Calculated properties

crystal	symmetry	theory	result
Sr$_{2}$CaTaO$_{6}$	C2/m	HSE06	maximum absolute site-projected moment within O spheres 0.26 μB
MgV$_{2}$O$_{5}$	Cmcm	HSE06	maximum absolute site-projected moment within V spheres 0.70 μB
Mn$_{2}$InO$_{4}$	I4$_{1}$/amd	HSE06	maximum absolute site-projected moment within Mn spheres 3.83 μB
Ti$_{5}$Te$_{8}$	C2/m	HSE06	maximum absolute site-projected moment within Ti spheres 0.83 μB
Be3Fe4Si3O12Se	P2	HSE06	maximum absolute site-projected moment within Fe spheres 3.37 μB
Ta$_{3}$WSe$_{2}$S$_{6}$	Imm2	HSE06	maximum absolute site-projected moment within Ta spheres 0.37 μB
cubic WMnRa2O6	Fm-3m, no. 225	HSE06	maximum absolute site-projected moment within Mn spheres 4.31 μB
V$_{4}$Mo$_{2}$O$_{13}$	P1	HSE06	maximum absolute site-projected moment within V spheres 1.42 μB; maximum absolute site-projected moment within O spheres 0.10 μB